Computed values

Cs2AgBiBr6 in Fm-3m / r2SCAN+rVV10 / volume of the conventional unit cell (40 atoms): 1418 Å³
ZrMoNi2Si4 in P4mm, no. 99 / vdW-DF3-opt2 / volume of the conventional unit cell: 112.4 Å³ / number of atoms in the cell: 8 / volume per atom: 14.05 Å³
Cs2LiLaF6 in Fm-3m / r²SCAN / volume of the conventional unit cell: 723.4 Å³ / number of formula units Z: 4
Sc16Sb15Te in Im-3m, no. 229 / r2SCAN+rVV10 / volume of the conventional unit cell: 1611 Å³ / number of atoms in the cell: 64
TaNbTe5Se3 in P1 / GGA-PBEsol / volume of the conventional unit cell: 261.9 Å³ / number of atoms in the cell: 10
ordered MoS1.5Te0.5 in P3m1, no. 156 / PBE+D3(BJ) / volume of the conventional unit cell: 112.7 Å³ / number of atoms in the cell: 6 / volume per atom: 18.78 Å³
LaY5Sb6 in C2/m, no. 12 / PET-OMat-S (machine-learned potential) / volume of the conventional unit cell: 738.0 Å³ / number of formula units Z: 2
3R-CaSi2 in R-3m / GGA-PBEsol / volume of the conventional unit cell (hexagonal axes, 9 atoms): 197.3 Å³
CsRb3Br4F4 in Amm2, no. 38 / PET-MAD-S 1.6 (machine-learned potential) / volume of the conventional unit cell: 670.0 Å³ / number of formula units Z: 2
Ta2NbCo3Si3 in Imm2, no. 44 / r²SCAN / volume of the conventional unit cell (18 atoms): 262.6 Å³
Co2Pt3Ga in Cmmm, no. 65 / r²SCAN / volume of the conventional unit cell (12 atoms): 166.1 Å³
In4AuSbAs4 in Imm2 / r²SCAN / volume of the conventional unit cell (Z = 2): 575.5 Å³ / volume per atom: 28.77 Å³
BaSrBi3 in Pnna / r2SCAN+rVV10 / volume of the conventional unit cell (20 atoms): 735.0 Å³ / volume per atom: 36.75 Å³
Zr2AuAl in I4/mmm, no. 139 / LAK / volume of the conventional unit cell: 160.3 Å³ / number of formula units Z: 2 / volume per atom: 20.03 Å³
Cs2Si2Se5 in C2/c, no. 15 / r2SCAN+rVV10 / volume of the conventional unit cell (72 atoms): 2428 Å³
Zn4ZrTi5O16 in Cm, no. 8 / r2SCANh / volume of the conventional unit cell: 577.2 Å³ / number of formula units Z: 2 / volume per atom: 11.10 Å³
Pd2AuTl in P4_2/mmc, no. 131 / r²SCAN / volume of the conventional unit cell (Z = 4): 279.4 Å³
TiZrO4 in Cmmm, no. 65 / rigid-ion Morse (force field) / volume of the conventional unit cell: 139.4 Å³ / number of formula units Z: 2
2H-barium manganite in P6_3/mmc, no. 194 / r2SCAN+U / volume of the conventional unit cell (Z = 2): 136.9 Å³ / volume per atom: 13.69 Å³
Ga2AlPAs2 in C2, no. 5 / LDA / volume of the conventional unit cell: 513.3 Å³ / number of formula units Z: 4 / volume per atom: 21.39 Å³
tin monotelluride in R-3m, no. 166 / rVV10 / volume of the conventional unit cell (hexagonal axes): 421.0 Å³ / number of formula units Z: 6
CaRhO6Br in P312, no. 149 / GGA-PBEsol / volume of the conventional unit cell (9 atoms): 111.2 Å³
Ta2V2C3 in R3m, no. 160 / PET-MAD-S 1.6 (machine-learned potential) / volume of the conventional unit cell (hexagonal axes): 233.1 Å³ / number of formula units Z: 3 / volume per atom: 11.10 Å³
Cs2PbSn in C2, no. 5 / r2SCAN+rVV10 / volume of the conventional unit cell: 743.7 Å³ / number of atoms in the cell: 16